Formula  Symmetry  System  Functional  Remark  Result
indium gallium zinc oxide InGaZnO4  P2/m, no. 10  H–H complex (H_i–H_i), long-range-ordered alloy  HSE06 hybrid DFT  at or just beyond a band edge in HSE06  transition level (2+/0) above E_v 3.05 eV; transition level (2+/0) below E_c -0.07 eV
cristobalite-type BPO4  I-4, no. 82  Ge substituting for B (Ge_B)  r²SCAN with HSE06 band edges  further charges may be stable  donor level (1+/0) above E_v 5.41 eV; donor ionization energy (1+/0) 4.10 eV; acceptor ionization energy (0/1−) 5.64 eV; acceptor level (0/1−) below E_c 3.88 eV
K3ErSi3O8(OH)2  Pnma, no. 62  Zr substituting for Er (Zr_Er)  HSE06 hybrid DFT  further charges may be stable; 4f levels left out  donor level (1+/0) above E_v 5.89 eV; donor ionization energy (1+/0) 0.64 eV
Sr2ZnO3  Pnma  V on Zn's site  HSE06 hybrid DFT  -  triple donor level (3+/2+) above E_v 1.36 eV; triple donor level (3+/2+) below E_c 2.94 eV; double donor level (2+/1+) above E_v 2.32 eV; double donor level (2+/1+) below E_c 1.97 eV; donor level (1+/0) above E_v 3.96 eV; donor ionization energy (1+/0) 0.34 eV